First-principles data

Cu₂Au₂Sn in P4/mbm by DFT-r2SCAN => Cu-3d N(E_F) per eV per Cu atom 0.093, Au-5d N(E_F) per eV per Au atom 0.065, Sn-5s N(E_F) per eV per Sn atom 0.10, Sn-5p N(E_F) per eV per Sn atom 0.42
BaNi4As2 in R-3m by DFT-r2SCAN => Ba-5d N(E_F) per eV per Ba atom 0.26, Ni-3d N(E_F) per eV per Ni atom 0.68, As-4s N(E_F) per eV per As atom 0.021, As-4p N(E_F) per eV per As atom 0.30
Y₅Sb₂Te₂ in Cmce by r2SCAN+rVV10 => Y-4d N(E_F) per eV per Y atom 1.04, Sb-5s N(E_F) per eV per Sb atom 0.011, Sb-5p N(E_F) per eV per Sb atom 0.10, Te-5s N(E_F) per eV per Te atom 0.006, Te-5p N(E_F) per eV per Te atom 0.060
Sc₆AsP₅ in C2/m by DFT-r2SCAN => Sc-3d N(E_F) per eV per Sc atom 0.12, As-4s N(E_F) per eV per As atom 0.00, As-4p N(E_F) per eV per As atom 0.094, P-3p N(E_F) per eV per P atom 0.077
Zr₅PdZn₄ in P4/mmm by DFT-r2SCAN => Zr-4d N(E_F) per eV per Zr atom 0.62, Pd-4d N(E_F) per eV per Pd atom 0.33, Zn-3d N(E_F) per eV per Zn atom 0.006
BaIrO₃ (barium iridate) in Cmcm by DFT-r2SCAN => Ba-5d N(E_F) per eV per Ba atom 0.019, Ir-5d N(E_F) per eV per Ir atom 0.88, O-2p N(E_F) per eV per O atom 0.20
CuNiS₂ in P4̄m2 by DFT-r2SCAN => Cu-3d N(E_F) per eV per Cu atom 0.41, Ni-3d N(E_F) per eV per Ni atom 0.96, S-3p N(E_F) per eV per S atom 0.56
BaCu2GaSe4 in I-42m by DFT-r2SCAN => Ba-5d N(E_F) per eV per Ba atom 0.10, Cu-3d N(E_F) per eV per Cu atom 0.70, Ga-4s N(E_F) per eV per Ga atom 0.005, Ga-4p N(E_F) per eV per Ga atom 0.069, Se-4p N(E_F) per eV per Se atom 0.54
SrPt₅Ge₂ in Immm by DFT-r2SCAN => Sr-4d N(E_F) per eV per Sr atom 0.31, Pt-5d N(E_F) per eV per Pt atom 0.23, Ge-4s N(E_F) per eV per Ge atom 0.030, Ge-4p N(E_F) per eV per Ge atom 0.30
Ca₃Pd₇Sb₄ in C2/m by DFT-r2SCAN => Ca-3d N(E_F) per eV per Ca atom 0.24, Pd-4d N(E_F) per eV per Pd atom 0.27, Sb-5s N(E_F) per eV per Sb atom 0.033, Sb-5p N(E_F) per eV per Sb atom 0.54
V5Cr3 in P4/mmm by DFT-r2SCAN => V-3d N(E_F) per eV per V atom 0.91, Cr-3d N(E_F) per eV per Cr atom 0.72
YIrIn4 in Cmcm by DFT-r2SCAN => Y-4d N(E_F) per eV per Y atom 0.44, Ir-5d N(E_F) per eV per Ir atom 0.38, In-5s N(E_F) per eV per In atom 0.042, In-5p N(E_F) per eV per In atom 0.24
Zr₂Ru₅B₂P in P4/mbm by DFT-r2SCAN => Zr-4d N(E_F) per eV per Zr atom 0.45, Ru-4d N(E_F) per eV per Ru atom 0.36, B-2p N(E_F) per eV per B atom 0.10, P-3p N(E_F) per eV per P atom 0.079
Mg8Ir2Zn in C2/m by DFT-r2SCAN => Ir-5d N(E_F) per eV per Ir atom 0.21, Zn-3d N(E_F) per eV per Zn atom 0.003
Zr₃Cu₃O in Fd3̄m by DFT-r2SCAN => Zr-4d N(E_F) per eV per Zr atom 1.20, Cu-3d N(E_F) per eV per Cu atom 0.16, O-2p N(E_F) per eV per O atom 0.065
Ca₂Pd₂Pt₄P in I4/mmm by DFT-r2SCAN => Ca-3d N(E_F) per eV per Ca atom 0.088, Pd-4d N(E_F) per eV per Pd atom 0.35, Pt-5d N(E_F) per eV per Pt atom 0.49, P-3p N(E_F) per eV per P atom 0.60
PdAuAl in P-1 by DFT-r2SCAN => Pd-4d N(E_F) per eV per Pd atom 0.20, Au-5d N(E_F) per eV per Au atom 0.070, Al-3p N(E_F) per eV per Al atom 0.29
Ba₂HfIrO₆ in Fm3̄m by DFT-r2SCAN => Ba-5d N(E_F) per eV per Ba atom 0.053, Hf-5d N(E_F) per eV per Hf atom 0.036, Ir-5d N(E_F) per eV per Ir atom 2.07, O-2p N(E_F) per eV per O atom 0.23
LaRu2P in Cmcm by DFT-r2SCAN => La-5d N(E_F) per eV per La atom 0.28, La-4f N(E_F) per eV per La atom 0.062, Ru-4d N(E_F) per eV per Ru atom 0.53, P-3p N(E_F) per eV per P atom 0.14
Ca4Pd3 in C2/c by DFT-r2SCAN => Ca-3d N(E_F) per eV per Ca atom 0.36, Pd-4d N(E_F) per eV per Pd atom 0.11
BaMgIrZn₂ in P4/mmm by DFT-r2SCAN => Ba-5d N(E_F) per eV per Ba atom 0.99, Ir-5d N(E_F) per eV per Ir atom 0.25, Zn-3d N(E_F) per eV per Zn atom 0.012
Bi2NiCoO6 in P21/c by r2SCAN+U => Bi-6s N(E_F) per eV per Bi atom 0.31, Bi-6p N(E_F) per eV per Bi atom 0.027, Ni-3d N(E_F) per eV per Ni atom 0.13, Co-3d N(E_F) per eV per Co atom 0.35, O-2p N(E_F) per eV per O atom 0.41
Sb₂Se in C2/m by r2SCAN+rVV10 => Sb-5s N(E_F) per eV per Sb atom 0.060, Sb-5p N(E_F) per eV per Sb atom 0.30, Se-4p N(E_F) per eV per Se atom 0.19
MgTi₂Ni₂ in P4/mbm by DFT-r2SCAN => Ti-3d N(E_F) per eV per Ti atom 0.87, Ni-3d N(E_F) per eV per Ni atom 0.27
ScV2Ni9 in P4/mmm by DFT-r2SCAN => Sc-3d N(E_F) per eV per Sc atom 0.12, V-3d N(E_F) per eV per V atom 2.31, Ni-3d N(E_F) per eV per Ni atom 0.42
Au₃Zn₅ in Cmmm by DFT-r2SCAN => Au-5d N(E_F) per eV per Au atom 0.051, Zn-3d N(E_F) per eV per Zn atom 0.006
La₂CrN₃ in Immm by DFT-r2SCAN => La-5d N(E_F) per eV per La atom 0.11, La-4f N(E_F) per eV per La atom 0.028, Cr-3d N(E_F) per eV per Cr atom 0.45, N-2p N(E_F) per eV per N atom 0.16
ordered YSn₀.₅Si₀.₅ in P2₁/m by DFT-r2SCAN => Y-4d N(E_F) per eV per Y atom 0.69, Sn-5s N(E_F) per eV per Sn atom 0.005, Sn-5p N(E_F) per eV per Sn atom 0.20, Si-3p N(E_F) per eV per Si atom 0.17
Sr₆RhPt in P3̄1c by DFT-r2SCAN => Sr-4d N(E_F) per eV per Sr atom 0.54, Rh-4d N(E_F) per eV per Rh atom 0.14, Pt-5d N(E_F) per eV per Pt atom 0.054
MnRuAl₁₂ in Amm2 by DFT-r2SCAN => Mn-3d N(E_F) per eV per Mn atom 0.63, Ru-4d N(E_F) per eV per Ru atom 0.24, Al-3p N(E_F) per eV per Al atom 0.14
Pd₂AgTl in P4/mmm by DFT-r2SCAN => Pd-4d N(E_F) per eV per Pd atom 0.095, Ag-4d N(E_F) per eV per Ag atom 0.023, Tl-6s N(E_F) per eV per Tl atom 0.091, Tl-6p N(E_F) per eV per Tl atom 0.21
Hf2Ti3P2 in C2/m by DFT-r2SCAN => Hf-5d N(E_F) per eV per Hf atom 0.54, Ti-3d N(E_F) per eV per Ti atom 0.99, P-3p N(E_F) per eV per P atom 0.068